{"compound": "cubic Cu1 Y1", "space_group": "Pm-3m", "method": "r2SCAN meta-GGA", "calculated band gap [eV]": 0.00, "observed": "band gap = 0 eV (B2 (CsCl type), a metal, no gap)"}
{"compound": "tetragonal Co1 Ta8", "space_group": "I4/mmm", "method": "HSE06 hybrid DFT", "calculated band gap [eV]": 0.00}
{"compound": "CaGeO3 perovskite", "space_group": "Pnma", "method": "DD-r2SCANH with spin-orbit coupling", "calculated band gap [eV]": 5.01}
{"compound": "orthorhombic Ga1 Ni1 Ru1 Zn1", "space_group": "Pmmm", "method": "r2SCAN meta-GGA", "calculated band gap [eV]": 0.00}
{"compound": "monoclinic Cl9 Li1 Tl3 V2", "space_group": "C2/m", "method": "HSE06 hybrid DFT", "calculated band gap [eV]": 0.65}
{"compound": "orthorhombic Ba1 O9 Ti4", "space_group": "Pmmn", "method": "DD-r2SCANH with spin-orbit coupling", "calculated band gap [eV]": 4.95, "observed": "band gap = 3.7 eV"}
{"compound": "monoclinic O5 Tl5 V1", "space_group": "P2_1", "method": "HSE06 hybrid DFT", "calculated band gap [eV]": 2.38}
{"compound": "VS2F5", "space_group": "P1", "method": "HSE06 hybrid DFT", "calculated band gap [eV]": 0.85}
{"compound": "Hf2PtCu3", "space_group": "P4mm", "method": "r2SCAN meta-GGA", "calculated band gap [eV]": 0.00}
{"compound": "chalcopyrite ZnSnAs2", "space_group": "I-42d", "system": "under uniaxial strain of -0.8% in the [001] direction", "method": "GW (G0W0@HSE06)", "calculated band gap [eV]": 0.76, "observed": "unstrained ZnSnAs2 (chalcopyrite, I-42d): band gap = 0.73 eV (at Γ)"}
{"compound": "monoclinic Mn1 O4 Ti1", "space_group": "P2_1/c", "method": "BEEF-vdW", "calculated band gap [eV]": 0.70}
{"compound": "tetragonal Al4 Ni1 Rh1 Ru2", "space_group": "P4mm", "method": "HISS+SOC", "calculated band gap [eV]": 0.00}
{"compound": "cubic Ag1 Bi1 Li2", "space_group": "F-43m", "method": "HSE06 hybrid DFT", "calculated band gap [eV]": 0.00}
{"compound": "trigonal Br6 Cs1 Ge1 Sc1", "space_group": "P312", "system": "P = 2 GPa", "method": "HSE06 hybrid DFT", "calculated band gap [eV]": 3.43}
{"compound": "orthorhombic Ag1 S1", "space_group": "Cmcm", "method": "HSE06 hybrid DFT", "calculated band gap [eV]": 0.00}
{"compound": "rhombohedral Cd1 Mg1 S2", "space_group": "R3m", "system": "P = 6 GPa", "method": "WC", "calculated band gap [eV]": 1.98}
{"compound": "tetragonal Ag1 N1 O1 Zr1", "space_group": "P4/mmm", "system": "P = 10 GPa", "method": "optB88-vdW", "calculated band gap [eV]": 0.00}
{"compound": "AgOsF6", "space_group": "R-3", "method": "HSE06 hybrid DFT", "calculated band gap [eV]": 2.94}
{"compound": "Cs3ClBr2", "space_group": "P-3m1", "method": "DD-r2SCANH", "calculated band gap [eV]": 7.58}
{"compound": "triclinic Br6 I1 Na2 Pd1", "space_group": "P1", "method": "HSE06 hybrid DFT", "calculated band gap [eV]": 1.31}
{"compound": "orthorhombic As1 Hg1 P1", "space_group": "Pmma", "system": "(1+1) SL", "method": "HSE06 hybrid DFT", "calculated band gap [eV]": 0.00}
{"compound": "Zr2Au", "space_group": "C2/m", "method": "r2SCAN meta-GGA", "calculated band gap [eV]": 0.00}
{"compound": "Ru2IrO6", "space_group": "P-3m1", "system": "+0.8% biaxial strain in the (0001) plane", "method": "DFT (PBEsol)", "calculated band gap [eV]": 0.00}
{"compound": "Ba2SeS", "space_group": "R-3m", "method": "GW (G0W0@r2SCAN)", "calculated band gap [eV]": 3.66}